trigonal NiTe<sub>2</sub> (0001)/tetragonal SnO<sub>2</sub> (110) Schottky contact, coincidence cell 3 / r2SCAN+rVV10 with HSE06 band edges (remark: this method failed a lab check: a barrier's change between two metals on one substrate) / electron barrier height: -0.289 eV / hole barrier height: 3.14 eV
Al1 Sr2(20-1) slab (C2/m), Sr termination above Sr / r2SCAN / E<sub>vac</sub> − E<sub>F</sub>: 2.4 eV